Computed values

When orthorhombic Sn2SiGeO8 [No. 65] is calculated with DFT (PBEsol), the unit cell volume is 248.2 Å³ and the number of atoms in the cell is 24. When monoclinic Cu6Pt2Mn [No. 12] is calculated with DFT (PBEsol) (remark: not the ground state), the unit cell volume (18 atoms) is 223.4 Å³ and the volume per atom is 12.41 Å³. We ran DFT (r2SCAN) on orthorhombic Cu2LaP2 [No. 69] and found that its unit-cell volume is 341.1 Å³ and its number of atoms in the cell is 20. We ran DFT (r2SCAN) on orthorhombic Al4NiCa [No. 63] and found that its conventional cell volume is 417.6 Å³ and its number of atoms in the cell is 24.